Calculated properties

MACE-MPA-0+D3(BJ) (machine-learned potential) predicts that WMoS2Se2 in #187 has a unit cell volume of 114.9 Å³, a number of atoms in the cell of 6 and a volume per atom of 19.15 Å³.

r2SCAN+U+rVV10 gives ScVO3 in #73 a unit cell volume of 884.8 Å³, a number of formula units Z of 16 and a volume per atom of 11.06 Å³.

r²SCAN gives NaNO3 in #63 a unit cell volume of 301.4 Å³ and a number of formula units Z of 4.

r²SCAN gives Y4PdGa3 in #25 a unit cell volume (8 atoms) of 188.3 Å³.

GGA-PBEsol gives Rb2Li2Cd2Se3S in #5 a unit cell volume of 509.3 Å³ and a number of atoms in the cell of 20.

r2SCAN+U predicts that MgMn2SnO6 in #146 has a unit cell volume (hexagonal axes, 30 atoms) of 325.2 Å³ and a volume per atom of 10.84 Å³.

r²SCAN predicts that cubic K3Bi in Fm-3m has a unit cell volume (Z = 4) of 628.4 Å³.

HSE predicts that Hf6MoWCo4 in #139 has a unit cell volume of 395.0 Å³ and a number of formula units Z of 2.

MACE-MPA-0 (machine-learned potential) predicts that Pd2NiAu3Sn6 in #12 has a unit cell volume of 517.8 Å³ and a number of formula units Z of 2.

optB86b-vdW gives PdAgAuIn in #156 a unit cell volume of 71.89 Å³ and a number of formula units Z of 1.

r2SCAN+U gives RbMo2Br4Cl3 in #5 a unit cell volume of 602.2 Å³, a number of atoms in the cell of 20 and a volume per atom of 30.11 Å³.

MACE-MPA-0 (machine-learned potential) predicts that YBa2Ag3O6 in #123 has a unit cell volume (Z = 1) of 214.8 Å³ and a volume per atom of 17.90 Å³.

HSE gives Ca3In6BiSb2 in C2/m a unit cell volume of 663.2 Å³, a number of atoms in the cell of 24 and a volume per atom of 27.63 Å³.

r2SCAN+D3 predicts that Y2Fe14B in #136 has a unit cell volume (Z = 4) of 902.4 Å³.

MACE-MPA-0 (machine-learned potential) predicts that Au3AgCu2 in #123 has a unit cell volume (Z = 1) of 96.41 Å³ and a volume per atom of 16.07 Å³.

HSE gives Sr3Au2Mg2P4 in #164 a unit cell volume (Z = 1) of 254.7 Å³ and a volume per atom of 23.15 Å³.

r²SCAN gives VAu8Al2 in #8 a unit cell volume of 382.6 Å³ and a number of formula units Z of 2.

vdW-DF2 gives Sn4SSeTe2 in #12 a unit cell volume of 543.5 Å³, a number of formula units Z of 2 and a volume per atom of 33.97 Å³.

r²SCAN predicts that ScAl2B4 in #166 has a unit cell volume (hexagonal axes) of 216.1 Å³ and a number of formula units Z of 3.

r²SCAN gives CaPdAl2Si in #42 a unit cell volume of 369.8 Å³ and a number of atoms in the cell of 20.

r²SCAN predicts that CeThN3 in #12 has a unit cell volume of 304.8 Å³ and a number of formula units Z of 4.

GGA-PBEsol predicts that TiPtGa in #194 has a unit cell volume of 90.06 Å³ and a number of formula units Z of 2.

PBE+U predicts that Gd2CoNi2Si6 in #10 has a unit cell volume of 178.2 Å³ and a number of formula units Z of 1.

GGA-PBE gives AgAl in #156 a unit cell volume (4 atoms) of 68.62 Å³ and a volume per atom of 17.16 Å³.

r²SCAN gives MgIr2In in #225 a unit cell volume of 251.7 Å³, a number of atoms in the cell of 16 and a volume per atom of 15.73 Å³.

r2SCAN+rVV10 gives C14H12Cl2O2 in P-1 a unit cell volume (60 atoms) of 601.8 Å³ and a volume per atom of 10.03 Å³.

GGA-PBE gives TaNbN2 in #8 a unit cell volume of 350.0 Å³, a number of atoms in the cell of 32 and a volume per atom of 10.94 Å³.

GGA-PBEsol predicts that InAlPSb in #25 has a unit cell volume of 107.9 Å³ and a number of atoms in the cell of 4.

r2SCAN+rVV10 predicts that CuAuTa2Se5 in #12 has a unit cell volume (144 atoms) of 3122 Å³.

MACE-MPA-0 (machine-learned potential) predicts that HgSO4 in #31 has a unit cell volume (Z = 2) of 165.6 Å³.

GGA-PBEsol gives Pb2Ga in I4/mmm a unit cell volume (Z = 2) of 156.7 Å³.

r²SCAN predicts that IrSb2 in #14 has a unit cell volume of 268.4 Å³, a number of formula units Z of 4 and a volume per atom of 22.37 Å³.